Calculated properties

SbAsP2 (R3m, no. 160); r²SCAN+rVV10; zz component of the Sb electric-field-gradient tensor in its principal axis system: -16.0 ×10²¹ V/m²; η of the EFG at Sb: 0.00; Sb quadrupolar coupling constant C_Q (absolute value): 210 MHz; highest nuclear quadrupole resonance frequency of antimony: 62.9 MHz; zz component of the As electric-field-gradient tensor in its principal axis system: -11.9 ×10²¹ V/m²; η of the EFG at As: 0.00
TiMn5Ca4Sr2O18 (P-3, no. 147), ion: H, by: interstitial, directions: 3; r²SCAN+U (on a learned potential's structures, which DFT didn't relax again where its forces were small, with any size correction from that potential's own relaxations); 3D percolation barrier for interstitial H migration: 0.86 eV